Within SevenNet-0+D3(BJ) (machine-learned potential), monoclinic Cs2Cd2OSe2 (C2/m) is found to have a volume of the conventional unit cell (Z = 2) of 414.1 Å³ and a volume per atom of 29.58 Å³.

orthorhombic HfZrTi2Ta4Ge4 (Amm2) was studied in r2SCAN+SOC, where its volume of the conventional unit cell equals 426.6 Å³ and its number of atoms in the cell equals 24.

Within PBE+D3(BJ), monoclinic In4TeSe2S (Pm) is found to have a volume of the conventional unit cell (8 atoms) of 242.3 Å³.

La2FeCo2 (Immm) was studied in r2SCAN, where its volume of the conventional unit cell (Z = 2) equals 201.8 Å³.

rhombohedral HfTiCN (R3m) was studied in PET-OMat-S (machine-learned potential), where its volume of the conventional unit cell (hexagonal axes) equals 132.7 Å³ and its number of atoms in the cell equals 12.

tetragonal InGaN2 (P-4m2) was studied in PBEsol, where its volume of the conventional unit cell equals 53.25 Å³ and its number of formula units Z equals 1.

Within r2SCAN, cubic Ca3SbP (Pm-3m) is found to have a volume of the conventional unit cell of 155.1 Å³, a number of atoms in the cell of 5 and a volume per atom of 31.02 Å³.

tetragonal CuZnS2 (P-4m2) was studied in r2SCAN, where its volume of the conventional unit cell (Z = 1) equals 73.56 Å³.